Simulation summary

1. orthorhombic BaLuCuSe3 (Cmcm, #63): r2SCAN+rVV10 volume 25 Å³ per atom
2. monoclinic Ti2TaC2 (C2/c, #15): r2SCAN+SOC volume 12 Å³ per atom
3. PtSnTe (P213): HSE06 volume 23 Å³ per atom
4. tetragonal BaLaMn2S5 (P4/mmm, #123), +1.5% biaxial strain in the (001) plane: PBEsol volume 22 Å³ per atom
5. monoclinic WBr2Cl2 (C2/m, #12): r2SCAN+U+rVV10 volume 27 Å³ per atom
6. LaSc (P4/mmm): r2SCAN volume 31 Å³ per atom
7. orthorhombic Ni8Al2P (Immm, #71), +2.4% uniaxial strain along [100]: r2SCAN volume 11 Å³ per atom
8. WNiIr2 (I4/mmm): r2SCAN volume 14 Å³ per atom